DFT results

* WCrPd6 (Pmm2): r²SCAN volume of the conventional unit cell (Z = 1) 118.2 Å³, volume per atom 14.77 Å³